Computed values

Task: estimate the r²SCAN result for Ru$_2$VIn (space group P4/mmm, #123).
Answer: Ru 4d PDOS at E$_F$ (states/eV/Ru atom) 0.30, V 3d PDOS at E$_F$ (states/eV/V atom) 1.06, In 5s PDOS at E$_F$ (states/eV/In atom) 0.021 and In 5p PDOS at E$_F$ (states/eV/In atom) 0.095

Task: estimate the r²SCAN+rVV10 result for K$_2$TaI$_2$Br$_4$ (space group P$\bar{1}$, #2).
Answer: electron effective mass m* 2.40 m0